Simulation summary

r2SCAN gives Ba12MgIn7 (space group R-3) a magnetic moment per formula unit of 2.94 μB.
r2SCAN+rVV10 predicts that Mn6SiGeC2 (space group I-42m) (remark: another spin order may be lower) has a magnetic moment per formula unit of 14.55 μB.
r2SCAN predicts that KMo2Cl7 (space group C2) has a magnetic moment per formula unit of 0.00 μB.
revPBE gives molybdenum diiodide (MoI2) (space group Cmce) (remark: it relaxed far from the starting structure) a magnetic moment per formula unit of 0.00 μB.
r2SCAN+U predicts that K5CrO4F2 (space group Amm2) has a magnetic moment per formula unit of 1.00 μB.
r2SCAN predicts that ZnScGaTiO6 (space group P21/m) has a magnetic moment per formula unit of 0.00 μB.
LDA predicts that MnFePtNi (space group R3m) (remark: not the ground state) has a magnetic moment per formula unit of 3.86 μB.
r2SCAN gives Al2CS (space group I-42d) a magnetic moment per formula unit of 0.00 μB.
PBEsol predicts that Mn2InTaO6 (space group R3) has a magnetic moment per formula unit of 0.00 μB.
r2SCAN+U predicts that FeVO3 (space group Cc) has a magnetic moment per formula unit of 0.00 μB.
LDA predicts that CuCoAl (space group P-62m) (remark: another spin order may be lower) has a magnetic moment per formula unit of 0.52 μB.
r2SCAN predicts that Ti6TaC7 (space group R-3) has a magnetic moment per formula unit of 0.00 μB.
r2SCAN+D4 predicts that GeNb9O9Cl20F (space group P1) has a magnetic moment per formula unit of 0.00 μB.
HSE06 predicts that ZnMnTe2 (space group Cm) has a magnetic moment per formula unit of 0.00 μB.
PBEsol predicts that TiFeTe4 (space group P2/m) (remark: not the ground state) has a magnetic moment per formula unit of 0.92 μB.
HSE03 gives Ba2RuBiO6 (space group Fm-3m) (remark: not the ground state) a magnetic moment per formula unit of 3.0 μB.